DFT results

Compound	Symmetry	System	Method	Remark	Highest phonon wavenumber at q = 0 (without LO–TO splitting) [1/cm]
Au4Pt	I4/m	+1.5% biaxial strain in (100), no Poisson relaxation	PBEsol	without LO-TO splitting	134